Simulation summary

| Formula | Symmetry | Method | Cohesive energy with spin-orbit coupling [eV/atom] |
|---|---|---|---|
| Na2MgHf2S6 | C2/m, no. 12 | r²SCAN | 4.79 |
| Rb2Y2PtO6 | C2/m, no. 12 | r²SCAN | 5.24 |
| double perovskite La2CuIrO6 | P21/c, no. 14 | r²SCAN | 5.81 |